Computed values

SnFe10Ba3O20 (C2/m, #12) by r2SCAN+U → total spin moment 0.00 μB/formula unit